hexagonal MgCo6P4 [P-6m2, No. 187] | DFT (r2SCAN) | unscreened free-electron (Drude) plasma energy 2.33 eV | solar energy absorption of an opaque layer 49 % | luminous transmittance of a 10 nm thick film 25 % | mean imaginary dielectric constant ε₂ due to interband transitions at wavelengths of 800 to 2500 nm 29
rhombohedral SnGe2N4 [R-3m, No. 166] | DFT (r2SCAN) | total magnetic moment per atom 0.0 Bohr magnetons per atom
monoclinic Gd(NO3)(OH)2 [P21, No. 4] | r²SCAN+rVV10 | energy above the ground-state hull 0.0 meV per atom | cohesive energy 4.77 eV atom⁻¹ | mass per unit volume 4.77 g/cm3
single-layer PdS2 in contact with W(110) | r²SCAN+rVV10 with HSE06 band edges (remark: the sheet didn't stay whole; this method failed a lab check: a barrier's change between two contacts, against spectra) | Schottky barrier to the conduction band 1.006 eV | Schottky barrier to the valence band 1.231 eV